Simulation summary

Hf4 Nb1 Ti3 in Pmm2 by DFT-r2SCAN → ħω_p (intraband, unscreened) 2.69 eV, lowest bare plasma energy over all polarisations 2.42 eV, lowest plasmon frequency 8.28 eV, localized surface plasmon resonance quality factor −ε1/ε2 at 633 nm 0.09, absorptance averaged over the solar spectrum in the opaque limit 39 %, T_vis of a 10 nm film 17 %
WCr4Pt in F-43m by DFT-r2SCAN → ħω_p (intraband, unscreened) 3.66 eV, lowest plasmon frequency 12.60 eV, absorptance averaged over the solar spectrum in the opaque limit 35 %, T_vis of a 10 nm film 11 %, absorptive part ε2 of the interband dielectric function averaged from 800 to 2500 nm 61